DFT results

We ran r²SCAN+rVV10 on BaAuPuTe3 in Cmcm and found that its net magnetization is 0.8 μ_B/atom.
We ran r²SCAN on Zr6N in P-31m and found that its pressure dependence ∂νi/∂P of the highest-frequency vibration is 4.8 cm-1/GPa, its Grüneisen parameter γi of the highest-wavenumber mode is 1.11, its lowest Grüneisen parameter among modes from 50 cm-1 upward is 0.3 and its K is 112 GPa.
We ran r²SCAN on CaPtGeSi in Cmcm and found that its 44 component of the elastic stiffness tensor in Voigt notation is 46.0 GPa, its 55 component of the elastic stiffness tensor in Voigt notation is 33.9 GPa and its 66 component of the elastic stiffness tensor in Voigt notation is 26.6 GPa.
We ran Boltzmann equation in r²SCAN+rVV10 on Cu2AlBS4 in I-4 and found that its anisotropy factor κ_lat(max)/κ_lat(min) at room temperature from the BTE with the r2SCAN meta-GGA is 1.14, its worst-direction phonon thermal conductivity kph at room temperature (Boltzmann transport, r2SCAN) is 7.31 W/(m K), its mean relative phonon linewidth at room temperature (dispersion-corrected r2SCAN) is 1.8 % and its directionally averaged lattice thermal conductivity κL at room temperature from the r2SCAN phonon BTE is 7.67 W/(m K).